{"formula": "Ti₄Te₅", "sg": "C2/c, monoclinic", "xc": "r²SCAN+rVV10", "cell volume V [Å³]": 890.3, "number of atoms in the cell": 36}
{"formula": "ordered Mo₀.₇₅W₀.₂₅N", "sg": "P-6m2, hexagonal", "xc": "rMS-RPBEl", "unit cell volume (8 atoms) [Å³]": 81.25}
{"formula": "DyCu₄Al₈", "sg": "I4/mmm, tetragonal", "xc": "r2SCAN", "unit cell volume [Å³]": 387.9, "number of atoms in the cell": 26}
{"formula": "Sr₄Mg₅La", "sg": "P4/mmm, tetragonal", "xc": "PBEsol", "unit cell volume [Å³]": 339.6, "number of formula units Z": 1}